{"compound": "wurtzite OZn", "space_group": "P6₃mc", "system": "Ga-Mg pair (Ga_Zn–Mg_Zn)", "method": "r²SCAN", "complex binding energy (Ga_Zn• + Mg_Zn× → (Ga_Zn-Mg_Zn)•, positive if bound) [eV]": -0.01}
{"compound": "alpha-quartz GeO₂", "space_group": "P3₁21", "system": "vacancy-H pair (V_O–Hᵢ)", "method": "r²SCAN", "complex binding energy (V_O× + Hᵢ• → (V_O-Hᵢ)•, positive if bound) [eV]": 0.24}
{"compound": "monoclinic ZrO2", "space_group": "P21/c", "system": "C on O's site next to Mg on Zr's site", "method": "HSE06", "remark": "C_O(+6) may not be converged", "complex binding energy (C_O•••••• + Mg_Zr′′ → (C_O-Mg_Zr)••••, positive if bound) [eV]": 3.50}
{"compound": "sphalerite-type CdTe", "system": "As-Cl pair (As_Te–Cl_Te)", "method": "r²SCAN", "complex binding energy (As_Te′ + Cl_Te• → (As_Te-Cl_Te)×, positive if bound) [eV]": 0.35}
{"compound": "4H-SiC", "space_group": "P63mc", "system": "Sc on Si's site next to interstitial O", "method": "r²SCAN", "complex binding energy (Sc_Si× + Oᵢ• → (Sc_Si-Oᵢ)•, positive if bound) [eV]": 1.46, "complex binding energy (Sc_Si× + Oᵢ× → (Sc_Si-Oᵢ)×, positive if bound) [eV]": 1.49, "complex binding energy (Sc_Si′ + Oᵢ× → (Sc_Si-Oᵢ)′, positive if bound) [eV]": 0.90, "complex binding energy (Sc_Si′ + Oᵢ′′ → (Sc_Si-Oᵢ)′′′, positive if bound) [eV]": 0.12}
{"compound": "wurtzite GaN", "system": "Cd-Mg pair (Cd_Ga–Mg_Ga)", "method": "HSE06", "complex binding energy (Cd_Ga× + Mg_Ga× → (Cd_Ga-Mg_Ga)×, positive if bound) [eV]": 0.40, "complex binding energy (Cd_Ga× + Mg_Ga′ → (Cd_Ga-Mg_Ga)′, positive if bound) [eV]": 0.17, "complex binding energy (Cd_Ga′ + Mg_Ga′ → (Cd_Ga-Mg_Ga)′′, positive if bound) [eV]": -0.50}
{"compound": "wurtzite AlN", "system": "B-C pair (B_Al–C_N)", "method": "HSE06", "complex binding energy (Fermi energy at mid-gap, positive if bound) [eV]": 0.47, "complex binding energy (Fermi energy at the conduction band edge, positive if bound) [eV]": 0.47, "complex binding energy (neutral pair from neutral constituents, positive if bound) [eV]": 0.78}
{"compound": "2H-MoS2", "space_group": "P63/mmc", "system": "N on S's site next to a vacancy of Mo", "method": "r²SCAN", "remark": "N_S–v_Mo can rearrange into a lower defect", "complex binding energy (N_S× + V_Mo× → (N_S-V_Mo)×, positive if bound) [eV]": 0.12}
{"compound": "bixbyite In₂O₃", "system": "vacancy-F pair (V_In–Fᵢ)", "method": "PBE0", "remark": "v_In–F_i(0) can rearrange into a lower defect; the host may rearrange around v_In–F_i(0); v_In–F_i can rearrange into a lower defect; F_i can rearrange into a lower defect", "complex binding energy (V_In× + Fᵢ× → (V_In-Fᵢ)×, positive if bound) [eV]": 1.14}
{"compound": "hexagonal La₂O₃", "system": "Y-O pair (Y_La–Oᵢ)", "method": "PBE0", "remark": "the host may rearrange around O_i(+2)", "complex binding energy (Y_La× + Oᵢ•• → (Y_La-Oᵢ)••, positive if bound) [eV]": 0.78}
{"compound": "rutile SnO2", "space_group": "P42/mnm", "system": "Al on Sn's site next to Ta on Sn's site", "method": "HSE06", "complex binding energy (Fermi energy at the valence band edge, positive if bound) [eV]": -0.14, "complex binding energy (Fermi energy at mid-gap, positive if bound) [eV]": 0.50, "complex binding energy (Fermi energy at the conduction band edge, positive if bound) [eV]": 0.50, "complex binding energy (neutral pair from neutral constituents, positive if bound) [eV]": 2.59}
{"compound": "β-Ga₂O₃", "system": "Mg-Si pair (Mg_Ga–Si_Ga)", "method": "HSE06", "complex binding energy (Mg_Ga× + Si_Ga• → (Mg_Ga-Si_Ga)•, positive if bound) [eV]": 0.19, "complex binding energy (Mg_Ga′ + Si_Ga• → (Mg_Ga-Si_Ga)×, positive if bound) [eV]": 0.50}
{"compound": "monoclinic HfO₂", "space_group": "P2₁/c", "system": "F-H pair (Fᵢ–Hᵢ)", "method": "HSE06", "remark": "F_i–H_i can rearrange into a lower defect; F_i can rearrange into a lower defect", "complex binding energy (Fermi energy at mid-gap, positive if bound) [eV]": 0.70, "complex binding energy (Fermi energy at the conduction band edge, positive if bound) [eV]": -0.08}
{"compound": "diamond-cubic Ge", "system": "Sb-H pair (Sb_Ge–Hᵢ)", "method": "HSE06", "complex binding energy (Sb_Ge• + Hᵢ′ → (Sb_Ge-Hᵢ)×, positive if bound) [eV]": 0.85}
{"compound": "cubic Y2O3", "space_group": "Ia-3", "system": "Ge on Y's site next to Hf on Y's site", "method": "HSE06", "complex binding energy (Ge_Y• + Hf_Y• → (Ge_Y-Hf_Y)••, positive if bound) [eV]": -0.08, "complex binding energy (Ge_Y′ + Hf_Y• → (Ge_Y-Hf_Y)×, positive if bound) [eV]": 0.58}
{"compound": "zinc-blende AsGa", "space_group": "F-43m", "system": "Ga-Li pair (Ga_As–Liᵢ)", "method": "r²SCAN", "complex binding energy (Ga_As× + Liᵢ• → (Ga_As-Liᵢ)•, positive if bound) [eV]": 0.28, "complex binding energy (Ga_As′ + Liᵢ• → (Ga_As-Liᵢ)×, positive if bound) [eV]": 0.55, "complex binding energy (Ga_As′′ + Liᵢ• → (Ga_As-Liᵢ)′, positive if bound) [eV]": 0.85}